- TlBiCr2O8 [P-3]: r²SCAN shear modulus 11.7 GPa, Young's modulus 27.7 GPa, Poisson ratio 0.19, density 5.23 g/cm³, hydrostatic bulk modulus 13.7 GPa, universal anisotropy index 1.4
- YMgPd4In2 [R-3m]: r²SCAN shear modulus 35.1 GPa, Young's modulus 95.6 GPa, Poisson ratio 0.36, density 8.88 g/cm³, hydrostatic bulk modulus 114 GPa, universal anisotropy index 1.0
- cubic double perovskite lead magnesium tungstate: r²SCAN shear modulus 71.9 GPa, Young's modulus 185 GPa, Poisson ratio 0.29, density 9.42 g/cm³, hydrostatic bulk modulus 147 GPa, universal anisotropy index 0.01 [experiment: Pb2MgWO6 (C2221): density 9190 kg/m³, or 9.19 g/cm³]
- Pt5InTe2 [I4/mmm, tetragonal]: r²SCAN shear modulus 33 GPa, Young's modulus 79 GPa